Computed values

* monoclinic NiCu2Au2 (C2/m): r2SCAN distance to the convex hull 75 meV per atom, atomisation energy per atom 3.83 eV atom⁻¹, density of states at the Fermi level 0.44 per eV per atom, band-structure Sommerfeld coefficient γ_band 5.15 mJ/(mol K²), crystal density 14.01 g/cm^3, DFT+SOC formation energy 0.014 eV atom⁻¹
* Ru2NbSn (I4/mmm): r2SCAN distance to the convex hull 44 meV per atom, density of states at the Fermi level 0.49 per eV per atom, band-structure Sommerfeld coefficient γ_band 4.64 mJ/(mol K²), crystal density 10.66 g/cm^3, DFT+SOC formation energy -0.289 eV atom⁻¹
* tetragonal Y2Ni3PtGa4 (P-4m2): r2SCAN distance to the convex hull 35 meV per atom, atomisation energy per atom 4.64 eV atom⁻¹, density of states at the Fermi level 0.58 per eV per atom, band-structure Sommerfeld coefficient γ_band 13.8 mJ/(mol K²), crystal density 8.36 g/cm^3, DFT+SOC formation energy -0.715 eV atom⁻¹
* Hf6RuZn (I4/mmm): r2SCAN distance to the convex hull 72 meV per atom, atomisation energy per atom 5.96 eV atom⁻¹, density of states at the Fermi level 0.68 per eV per atom, band-structure Sommerfeld coefficient γ_band 12.88 mJ/(mol K²), crystal density 13.02 g/cm^3, DFT+SOC formation energy -0.225 eV atom⁻¹
* tetragonal Y2PtGa (P4/mmm): r2SCAN distance to the convex hull 92 meV per atom, atomisation energy per atom 5.16 eV atom⁻¹, density of states at the Fermi level 0.42 per eV per atom, band-structure Sommerfeld coefficient γ_band 4.00 mJ/(mol K²), crystal density 8.35 g/cm^3, DFT+SOC formation energy -0.950 eV atom⁻¹
* hexagonal Zr3Ti2In3 (P63/mcm): r2SCAN distance to the convex hull 16 meV per atom, atomisation energy per atom 4.52 eV atom⁻¹, density of states at the Fermi level 0.63 per eV per atom, band-structure Sommerfeld coefficient γ_band 11.84 mJ/(mol K²), crystal density 6.94 g/cm^3
* monoclinic AuNb2Te4 (C2/m): r2SCAN+rVV10 distance to the convex hull 96 meV per atom, atomisation energy per atom 4.28 eV atom⁻¹, density of states at the Fermi level 0.57 per eV per atom, band-structure Sommerfeld coefficient γ_band 9.38 mJ/(mol K²), crystal density 8.55 g/cm^3, DFT+SOC formation energy -0.363 eV atom⁻¹
* monoclinic La3Pd4Zn7 (C2/m): r2SCAN distance to the convex hull 19 meV per atom, atomisation energy per atom 3.36 eV atom⁻¹, density of states at the Fermi level 0.52 per eV per atom, band-structure Sommerfeld coefficient γ_band 17.2 mJ/(mol K²), crystal density 8.06 g/cm^3
* orthorhombic CaYPtGa (Amm2): r2SCAN distance to the convex hull 70 meV per atom, atomisation energy per atom 4.56 eV atom⁻¹, density of states at the Fermi level 0.66 per eV per atom, band-structure Sommerfeld coefficient γ_band 6.24 mJ/(mol K²), crystal density 6.92 g/cm^3, DFT+SOC formation energy -0.873 eV atom⁻¹
* MgRhPdGa (F-43m): r2SCAN distance to the convex hull 31 meV per atom, atomisation energy per atom 4.24 eV atom⁻¹, density of states at the Fermi level 0.41 per eV per atom, band-structure Sommerfeld coefficient γ_band 3.88 mJ/(mol K²), crystal density 8.81 g/cm^3
* MnAu2Sn6 (Immm): r2SCAN distance to the convex hull 96 meV per atom, atomisation energy per atom 3.31 eV atom⁻¹, density of states at the Fermi level 0.36 per eV per atom, band-structure Sommerfeld coefficient γ_band 7.56 mJ/(mol K²), crystal density 8.72 g/cm^3, DFT+SOC formation energy -0.026 eV atom⁻¹
* orthorhombic NiAuSn2 (Pmmn): r2SCAN distance to the convex hull 76 meV per atom, atomisation energy per atom 3.77 eV atom⁻¹, density of states at the Fermi level 0.43 per eV per atom, band-structure Sommerfeld coefficient γ_band 4.04 mJ/(mol K²), crystal density 10.22 g/cm^3, DFT+SOC formation energy -0.122 eV atom⁻¹
* Mg2IrGe (P63/mmc): r2SCAN distance to the convex hull 0.0 meV per atom, atomisation energy per atom 4.13 eV atom⁻¹, density of states at the Fermi level 0.26 per eV per atom, band-structure Sommerfeld coefficient γ_band 2.44 mJ/(mol K²), crystal density 7.54 g/cm^3, DFT+SOC formation energy -0.516 eV atom⁻¹
* Ti3NbMo (C2/m): r2SCAN distance to the convex hull 30 meV per atom, atomisation energy per atom 5.25 eV atom⁻¹, density of states at the Fermi level 1.14 per eV per atom, band-structure Sommerfeld coefficient γ_band 13.50 mJ/(mol K²), crystal density 6.54 g/cm^3
* orthorhombic Pd6PtZn5 (Immm): r2SCAN distance to the convex hull 15 meV per atom, atomisation energy per atom 3.67 eV atom⁻¹, density of states at the Fermi level 0.28 per eV per atom, band-structure Sommerfeld coefficient γ_band 7.9 mJ/(mol K²), crystal density 11.32 g/cm^3, DFT+SOC formation energy -0.528 eV atom⁻¹
* tetragonal Nb2Ni9Al (P4/mmm): r2SCAN distance to the convex hull 46 meV per atom, atomisation energy per atom 5.16 eV atom⁻¹, density of states at the Fermi level 0.69 per eV per atom, band-structure Sommerfeld coefficient γ_band 19.4 mJ/(mol K²), crystal density 8.76 g/cm^3
* rhombohedral CsReCl6 (R-3): r2SCAN+rVV10 distance to the convex hull 6 meV per atom, atomisation energy per atom 3.40 eV atom⁻¹, density of states at the Fermi level 0.48 per eV per atom, band-structure Sommerfeld coefficient γ_band 9.04 mJ/(mol K²), crystal density 4.09 g/cm^3, DFT+SOC formation energy -1.312 eV atom⁻¹
* orthorhombic CoPd5Pt6 (Immm): r2SCAN distance to the convex hull 9 meV per atom, atomisation energy per atom 5.01 eV atom⁻¹, density of states at the Fermi level 1.15 per eV per atom, band-structure Sommerfeld coefficient γ_band 32.5 mJ/(mol K²), crystal density 16.41 g/cm^3, DFT+SOC formation energy -0.062 eV atom⁻¹
* monoclinic NiPd (C2/m): r2SCAN distance to the convex hull 44 meV per atom, atomisation energy per atom 4.35 eV atom⁻¹, density of states at the Fermi level 1.09 per eV per atom, band-structure Sommerfeld coefficient γ_band 5.14 mJ/(mol K²), crystal density 10.62 g/cm^3
* monoclinic Zr2ZnGe (P21/m): r2SCAN distance to the convex hull 31 meV per atom, atomisation energy per atom 4.85 eV atom⁻¹, density of states at the Fermi level 0.57 per eV per atom, band-structure Sommerfeld coefficient γ_band 5.32 mJ/(mol K²), crystal density 7.05 g/cm^3
* Co3Ge2Si (P1): r2SCAN distance to the convex hull 79 meV per atom, atomisation energy per atom 4.58 eV atom⁻¹, density of states at the Fermi level 0.20 per eV per atom, band-structure Sommerfeld coefficient γ_band 2.82 mJ/(mol K²), crystal density 8.42 g/cm^3
* rhombohedral Sc3TiCo8 (R3m): r2SCAN distance to the convex hull 21 meV per atom, atomisation energy per atom 4.80 eV atom⁻¹, density of states at the Fermi level 0.97 per eV per atom, band-structure Sommerfeld coefficient γ_band 27.5 mJ/(mol K²), crystal density 6.78 g/cm^3
* tetragonal MnNi5Te (P4/mmm): r2SCAN distance to the convex hull 108 meV per atom, atomisation energy per atom 4.18 eV atom⁻¹, density of states at the Fermi level 0.54 per eV per atom, band-structure Sommerfeld coefficient γ_band 8.96 mJ/(mol K²), crystal density 8.54 g/cm^3, DFT+SOC formation energy -0.062 eV atom⁻¹
* Ti2Pt2Au (P4/mbm): r2SCAN distance to the convex hull 53 meV per atom, atomisation energy per atom 5.65 eV atom⁻¹, density of states at the Fermi level 0.70 per eV per atom, band-structure Sommerfeld coefficient γ_band 8.25 mJ/(mol K²), crystal density 13.87 g/cm^3, DFT+SOC formation energy -0.817 eV atom⁻¹
* monoclinic CaRuSi2 (P21/m): r2SCAN distance to the convex hull 0.0 meV per atom, atomisation energy per atom 5.12 eV atom⁻¹, density of states at the Fermi level 0.37 per eV per atom, band-structure Sommerfeld coefficient γ_band 3.52 mJ/(mol K²), crystal density 4.54 g/cm^3
* Ca2Ir2In3Al (Cm): r2SCAN distance to the convex hull 99 meV per atom, atomisation energy per atom 4.25 eV atom⁻¹, density of states at the Fermi level 0.49 per eV per atom, band-structure Sommerfeld coefficient γ_band 9.20 mJ/(mol K²), crystal density 8.01 g/cm^3, DFT+SOC formation energy -0.587 eV atom⁻¹
* tetragonal Y2MgSnN (P4/mmm): r2SCAN distance to the convex hull 126 meV per atom, atomisation energy per atom 4.66 eV atom⁻¹, density of states at the Fermi level 0.39 per eV per atom, band-structure Sommerfeld coefficient γ_band 4.55 mJ/(mol K²), crystal density 5.47 g/cm^3, DFT+SOC formation energy -1.065 eV atom⁻¹
* tetragonal HfTiMoAl (P4mm): r2SCAN distance to the convex hull 14 meV per atom, atomisation energy per atom 5.39 eV atom⁻¹, density of states at the Fermi level 0.54 per eV per atom, band-structure Sommerfeld coefficient γ_band 5.12 mJ/(mol K²), crystal density 8.35 g/cm^3, DFT+SOC formation energy -0.329 eV atom⁻¹
* K4Tl3Br8 (C2/m): r2SCAN+rVV10 distance to the convex hull 67 meV per atom, atomisation energy per atom 2.90 eV atom⁻¹, density of states at the Fermi level 0.49 per eV per atom, band-structure Sommerfeld coefficient γ_band 17.2 mJ/(mol K²), crystal density 4.41 g/cm^3, DFT+SOC formation energy -1.359 eV atom⁻¹
* monoclinic LaIrAl11 (C2/m): r2SCAN distance to the convex hull 42 meV per atom, atomisation energy per atom 4.23 eV atom⁻¹, density of states at the Fermi level 0.37 per eV per atom, band-structure Sommerfeld coefficient γ_band 11.3 mJ/(mol K²), crystal density 4.68 g/cm^3, DFT+SOC formation energy -0.339 eV atom⁻¹
* monoclinic Cu2Au2In (C2/m): r2SCAN distance to the convex hull 65 meV per atom, atomisation energy per atom 3.48 eV atom⁻¹, density of states at the Fermi level 0.29 per eV per atom, band-structure Sommerfeld coefficient γ_band 3.40 mJ/(mol K²), crystal density 13.28 g/cm^3, DFT+SOC formation energy -0.083 eV atom⁻¹
* tetragonal Co2RhGa3 (P4/mmm): r2SCAN distance to the convex hull 5 meV per atom, atomisation energy per atom 4.27 eV atom⁻¹, density of states at the Fermi level 0.24 per eV per atom, band-structure Sommerfeld coefficient γ_band 3.36 mJ/(mol K²), crystal density 9.68 g/cm^3